Calculated properties

- ordered NbSe1.5S0.5 (P-6m2): r²SCAN+rVV10 E_hull 14 meV atom⁻¹, cohesive energy of the solid 5.17 eV/atom, electronic DOS g(EF) 0.33 per eV per atom, bare Sommerfeld coefficient 2.37 mJ/(mol K²), D_calc 5.75 g/cm3
- Ag3Al (Imm2): r²SCAN E_hull 25 meV atom⁻¹, cohesive energy of the solid 3.09 eV/atom, electronic DOS g(EF) 0.26 per eV per atom, bare Sommerfeld coefficient 2.44 mJ/(mol K²), D_calc 8.73 g/cm3; vs lab value: Ag3Al (Mn type (cP20), P4332): density = 8.7 g/cm³
- calciotantite (CaTa4O11): r²SCAN heat capacity Cv at 50 K 46 J/(mol K), heat capacity Cv at 100 K 125 J/(mol K), heat capacity Cv at 200 K 238 J/(mol K), heat capacity Cv at 298 K 299 J/(mol K), heat capacity Cv at 600 K 366 J/(mol K), heat capacity Cv at 1000 K 387 J/(mol K)
- HfTiGaC (P-3m1): r²SCAN E_hull 44 meV atom⁻¹, cohesive energy of the solid 6.19 eV/atom, electronic DOS g(EF) 0.30 per eV per atom, bare Sommerfeld coefficient 2.80 mJ/(mol K²), D_calc 8.55 g/cm3, DFT+SOC formation energy -0.818 eV/atom
- Mg4W2O9 (C2/c): harmonic phonons in HSE06 (with PBEsol+U's Born charges) vibrational contribution to the entropy at T = 298 K at the HSE06 level 252 J/(mol K), isochoric phonon heat capacity at 298 K (harmonic, HSE06 hybrid functional) 278 J/(mol K), first phononic band gap edge ratio ω_top/ω_bottom from HSE06 (1 when there is no gap) 1.01, HSE06 highest zone-center phonon frequency without the non-analytical correction 847 cm⁻¹, HSE06 imaginary soft-mode frequency (most negative value, 0 if none) 0 cm⁻¹, lowest zone-center optical phonon frequency (HSE06, imaginary shown as negative) 71 cm⁻¹
- Zn2TiF8 (C2/m): r²SCAN lattice vibrational entropy at 50 K 19 J/(mol K), lattice vibrational entropy at 100 K 70 J/(mol K), lattice vibrational entropy at 200 K 176 J/(mol K), lattice vibrational entropy at 298 K 262 J/(mol K), lattice vibrational entropy at 600 K 434 J/(mol K), lattice vibrational entropy at 1000 K 571 J/(mol K)
- LaRhGeSi (P21/m): r²SCAN E_hull 0.0 meV atom⁻¹, cohesive energy of the solid 5.48 eV/atom, electronic DOS g(EF) 0.51 per eV per atom, bare Sommerfeld coefficient 4.80 mJ/(mol K²), D_calc 7.18 g/cm3
- FeB-type thorium monosilicide (ThSi): r²SCAN E_hull 0.0 meV atom⁻¹, cohesive energy of the solid 6.02 eV/atom, electronic DOS g(EF) 0.55 per eV per atom, bare Sommerfeld coefficient 2.60 mJ/(mol K²), D_calc 8.86 g/cm3, DFT+SOC formation energy -0.734 eV/atom; vs lab value: density = 9.03 g/cm³ (orthorhombic, theoretical density), formation enthalpy = -0.653 eV/atom (298 K)
- La4InGe3 (Pmm2): r²SCAN E_hull 52 meV atom⁻¹, cohesive energy of the solid 4.58 eV/atom, electronic DOS g(EF) 0.57 per eV per atom, bare Sommerfeld coefficient 10.72 mJ/(mol K²), D_calc 6.47 g/cm3
- Cu4MgGa2Al2O4(AsO4)4 (P1): r²SCAN+U E_hull 73 meV atom⁻¹, electronic DOS g(EF) 0.30 per eV per atom, bare Sommerfeld coefficient 23.8 mJ/(mol K²), D_calc 4.06 g/cm3
- Ca2CoNaN (P4/mmm): PBEsol+DMFT Sommerfeld coefficient γ 9.955 mJ/(mol K²)
- Ba3Sr2Ag3 (Cmcm): r²SCAN E_hull 40 meV atom⁻¹, cohesive energy of the solid 2.46 eV/atom, electronic DOS g(EF) 0.76 per eV per atom, bare Sommerfeld coefficient 14.32 mJ/(mol K²), D_calc 4.72 g/cm3